Calculated properties

[DFT (PBE)] lanthanum scandium arsenide La3ScAs5 (P6_3/mcm): net moment = 0.00 μB/formula unit
[r2SCAN meta-GGA] hafnium molybdenum silicide Hf2Mo3Si4 (Pnma): total magnetic moment = 0.00 μB/formula unit
[r2SCAN meta-GGA] ZnIBr (C2/m): total spin moment = 0.00 μB/formula unit
[r2SCAN+rVV10] KMn3S6 (P-3m1) (remark: the magnetic order is undecided): net moment = 10.0 μB/formula unit
[r2SCAN+rVV10] K3GdI3Br3 (R3) (remark: the magnetic order is undecided): magnetic moment = 7.0 μB/formula unit
[vdW-DF-C09] lead manganese fluoride PbMnF6 (R-3m) (remark: other calculations of this phase find no net moment): magnetic moment = 3.00 μB/formula unit
[HSE06+D3(BJ)] WVSe3Te (P3m1) (remark: another spin order may be lower): net moment per formula unit = 1.06 μB
[DFT (PBE)] cobalt iron titanium oxide CoFeTi2O6 (R3): net magnetic moment = 0.00 μB per formula unit
[r2SCAN+U] Fe7(AsO4)6 (P-1): total spin moment per formula unit = 0.00 μB
[r2SCAN meta-GGA] CsGeI3 (P212121): net moment = 0.00 μB/formula unit
[r2SCAN+rVV10] Ac6O5I6 (Pmm2): total spin moment = 0.00 μB/formula unit
[r2SCAN meta-GGA] Ti2Ni (Fd-3m): magnetic moment per formula unit = 0.27 μB
[r2SCAN meta-GGA] HfGeO4 (hafnium germanate) (I4_1/amd): net magnetic moment = 0.00 μB/formula unit
[HSE06 hybrid DFT] matlockite-type BaClF (P4/nmm): net magnetic moment = 0.00 μB per formula unit
[r2SCAN meta-GGA] barium cobalt fluoride BaCoF4 (Cmc2_1): magnetic moment = 0.00 μB/formula unit
[r2SCAN meta-GGA] tantalum cobalt silicide Ta2CoSi2 (C2/m): magnetic moment per formula unit = 0.00 μB
[HSE06 hybrid DFT] cadmium manganese sulfide Cd2MnS3 (P6_3mc) (remark: not the ground state): net moment = 5.00 μB/formula unit
[r2SCAN meta-GGA] platinum zinc germanide Pt4Zn5Ge3 (P-43m): total spin moment = 0.00 μB per formula unit
[r2SCAN+D4] Bi2MnTe4 (R-3m) (remark: in its own antiferromagnetic order): total magnetic moment = 0.00 μB per formula unit
[DFT (PBE)] lithium tantalum sulfide Li3TaS4 (Pmmm): total magnetic moment per formula unit = 0.00 μB
[r2SCAN meta-GGA] CsRb3Ba4Zr4Nb4O24 (P-43m): net magnetisation = 0.00 μB per formula unit
[DFT (PBEsol)] Rh2Co2NiPtAl6 (Imm2) (remark: another spin order may be lower): magnetic moment per formula unit = 1.40 μB
[OFR2] intermetallic Co2NiAg3 (P3m1) (remark: another spin order may be lower): total magnetic moment per formula unit = 4.2 μB
[r2SCAN+rVV10] MgSb2Se4 (C2/m): magnetic moment = 0.00 μB/formula unit
[r2SCAN+rVV10] indium aluminum tin oxide InAlSnO5 (Cc): net magnetic moment = 0.00 μB per formula unit
[r2SCAN meta-GGA] Mn4GeP (Pnma): magnetic moment = 1.6 μB per formula unit
[r2SCAN meta-GGA] yttrium rhodium germanide Y2RhGe (Amm2): net moment = 0.00 μB/formula unit
[r2SCAN+rVV10] Pb3Cu2Si2S8 (C2): total spin moment = 0.00 μB per formula unit
[r2SCAN+rVV10] Cs2(OH)2·H2O (Imm2): total magnetic moment = 0.00 μB/formula unit
[r2SCAN+rVV10] HgZn2Te2S (Cmc2_1): magnetic moment per formula unit = 0.00 μB
[r2SCAN meta-GGA] Ca4UN4 (C2/m): net magnetic moment = 0.00 μB/formula unit
[r2SCAN+rVV10] alpha-diplatinum silicide: total spin moment = 0.00 μB/formula unit